DFT results

(110)-oriented monoclinic SnZnCu2Te2Se2 surface in C2, Te-terminated, with Cu beneath and, on the other side, Sn-terminated, with Se beneath
functional: r²SCAN+rVV10
averaged surface energy E_surf: 0.67 J m⁻²
half the trace of the mean surface stress tensor (tensile positive): 0.6 N/m

orthorhombic Sn2Y in Cmcm
functional: DFT (r2SCAN)
ε′(633 nm): -3.4
imaginary permittivity ε″ at 633 nm: 18

monoclinic Cd3Tl2Br8 in C2/m
functional: r²SCAN+rVV10
heat of formation: -0.99 eV per atom

NiIrCuSn in F-43m
functional: DFT (r2SCAN)
L* value: 75
CIELAB a* (+ red, − green): -3
CIELAB b*: 1
C*: 3

rhombohedral Mo4Ti in R-3m
functional: DFT (r2SCAN)
Ti-3d N(EF) per eV per Ti atom: 0.45
Mo-4d N(EF) per eV per Mo atom: 0.35

CH3LiO3 in Pna21
functional: r²SCAN+rVV10 and r²SCAN
dominant Raman mode frequency: 3171 cm⁻¹
integrated intensity of the strongest Raman line as a percentage of the total: 15
Raman scattering efficiency S of the strongest mode: 46 ×10⁻⁹ per cm per sr
differential Raman cross section per unit volume summed over all lines: 300 ×10⁻⁹ per cm per sr
mean optical dielectric constant: 2.18

trigonal Ga2Cu2CaBa in P-3m1
functional: PET-OMAD-S (machine-learned potential)
lowest zone-centre optic mode frequency (negative when imaginary): 51.14 cm⁻¹

hexagonal Sn3ZrSc5 in P63/mcm
functional: DFT (r2SCAN)
electric field gradient Vzz at Zr: -1.04 ×10²¹ V/m²
Zr quadrupolar asymmetry parameter ηQ: 0.00
size of the Zr NMR quadrupolar coupling CQ: 4.44 MHz
highest NQR transition frequency for Zr: 1.33 MHz
electric field gradient Vzz at Sn: 2.77 ×10²¹ V/m²
Sn quadrupolar asymmetry parameter ηQ: 0.41

LaNi2SiH in Cmcm
functional: hybrid DFT (HSE06)
computed band gap: 0.00 eV

orthorhombic AlMn6V5 in Immm
functional: DFT (r2SCAN)
mean net atomic charge of V from Bader analysis: 0.59 e
mean net atomic charge of Mn from Bader analysis: -0.59 e
mean net atomic charge of Al from Bader analysis: 0.61 e

NaTlIn2I4 in P2/m
functional: r²SCAN+rVV10
Tl 6s electron count per atom (filled states): 2.0
occupied Tl 6s band center relative to the valence band maximum: -4.95 eV
Tl 6p electron count per atom (filled states): 1.0
In 5s electron count per atom (filled states): 2.0
occupied In 5s band center relative to the valence band maximum: -3.42 eV
In 5p electron count per atom (filled states): 1.0

rhombohedral CuFe2Zr in R3m
functional: DFT (r2SCAN)
total magnetic moment per atom: 0.08 μ_B/atom

orthorhombic In2La2ZnMg in Immm
functional: r²SCAN+SOC
volume: 27.6 A^3/atom

cubic GaZnSrBa in F-43m
functional: DFT (r2SCAN)
plasma frequency ωp: 4.34 eV
rms band velocity at the Fermi level: 5.01 ×10⁵ m/s
λ × ρ0: 15.5 ×10⁻¹⁶ Ω m²

ScInN (Sc fraction 0.877) in Fm-3m, substitutionally disordered alloy
functional: DFT (r2SCAN)
heat of formation: -1.89 eV per atom

monoclinic Na2CO3 (soda ash) in C2/m, free holes
functional: r²SCAN with spin–orbit coupling
Seebeck coefficient (1e+18 cm⁻³ doping, 300 K): 691 μV/K
Seebeck coefficient (1e+19 cm⁻³ doping, 300 K): 493 μV/K
Seebeck coefficient (1e+20 cm⁻³ doping, 300 K): 297 μV/K
Seebeck coefficient (1e+21 cm⁻³ doping, 300 K): 121 μV/K